First-principles data

We ran r2SCAN+rVV10 on Bi3 La1 in I4/mmm and found that its width of the hyperbolic region is 0.00 eV and its average interband ε₂ between 800 and 2500 nm is 43.
We ran r2SCAN meta-GGA on Sc3Pd2Pt in P-3m1 and found that its width of the hyperbolic region is 0.00 eV and its average interband ε₂ between 800 and 2500 nm is 15.
When Au1 Cu1 Ga1 Mg3 Y3 in P-6 is calculated with r2SCAN meta-GGA, the width of the hyperbolic region is 0.00 eV and the average interband ε₂ between 800 and 2500 nm is 36.
When Au4 Ca1 Ga2 Zn1 in R-3m is calculated with r2SCAN meta-GGA, the width of the hyperbolic region is 0.00 eV and the average interband ε₂ between 800 and 2500 nm is 42.
We ran r2SCAN meta-GGA on Ga2 Sc1 in Cmmm and found that its width of the hyperbolic region is 0.00 eV and its average interband ε₂ between 800 and 2500 nm is 41.
When SrPd2As2 in I4/mmm is calculated with r2SCAN meta-GGA, the width of the hyperbolic region is 0.00 eV and the average interband ε₂ between 800 and 2500 nm is 14.
We ran r2SCAN meta-GGA on Au8 Ga2 Sc1 in C2/m and found that its width of the hyperbolic region is 0.00 eV and its average interband ε₂ between 800 and 2500 nm is 57.
When Ba1 Cu1 Rh1 Zn1 in R3m is calculated with r2SCAN meta-GGA, the width of the hyperbolic region is 0.00 eV and the average interband ε₂ between 800 and 2500 nm is 22.